Within PBE0, the N-Mg pair (N_O–Mg_Al) in theta-aluminum(III) oxide (C2/m, No. 12) is found to have a (+1/+2) thermodynamic transition level above the valence band edge of 1.08 eV, a (0/+1) thermodynamic transition level above the valence band edge of 1.92 eV, an acceptor ionization energy (-1/0) of 2.30 eV and a (-2/-1) thermodynamic transition level above the valence band edge of 3.81 eV.

hexagonal close-packed elemental rhodium was studied in r2SCAN, where its imaginary part of the dielectric constant due to interband transitions at 3 eV equals 17 and its imaginary part of the dielectric constant due to interband transitions at 5 eV equals 4.7.

P6/mmm TaB2(10-11) on Pm-3m NdCd(110) was studied in r2SCAN+rVV10, where its ideal work of separation (W_sep) equals 2.54 J m-2, its smallest cross-interface atomic separation equals 2.48 Å and its ΔΦ (TaB₂ relative to NdCd) equals 1.06 eV.

The (112̄0) facet of GaAgMgBa (R3m, No. 160) (9.4 Å thick layer) was studied in PBEsol, where its average nearest-neighbour interatomic distance equals 2.866 Å, its film thickness measured between the outermost atomic centers equals 7.342 Å and its minimum nearest-neighbour distance equals 2.679 Å.